Calculated properties

Task: estimate the r²SCAN result for GeSiON<sub>2</sub> (P2<sub>1</sub>) (evaluated at temperature T = 600 K).
Answer: lattice thermal conductivity 20 W/(m K), isotopically pure lattice thermal conductivity 20 W/(m K), lattice thermal conductivity in 100 nm grains 9.9 W/(m K), lattice thermal diffusivity 7.3 mm²/s, isochoric heat capacity 2.74 MJ/(m³ K) and heat capacity weighted anharmonic linewidth percent of frequency 1.3

Q: What does r²SCAN give for Pr<sub>3</sub>Si<sub>2</sub>O<sub>8</sub>Cl (C2/c) (evaluated at temperature T = 600 K)?
A: The lattice thermal conductivity is 1.2 W/(m K), the isotopically pure lattice thermal conductivity is 1.2 W/(m K), the lattice thermal conductivity in 100 nm grains is 1.1 W/(m K), the lattice thermal diffusivity is 0.46 mm²/s, the isochoric heat capacity is 2.59 MJ/(m³ K) and the heat capacity weighted anharmonic linewidth percent of frequency is 6.5.